| crystal | space group | system | method | defect formation energy at mid-gap [eV] |
|---|---|---|---|---|
| tetragonal ordered Mg0.5Hg0.5Se | P-4m2, no. 115 | selenium antisite on the mercury site (SeHg), in the growth regime where the defect forms most readily | r2SCAN+rVV10 with HSE06 band edges | 1.52 |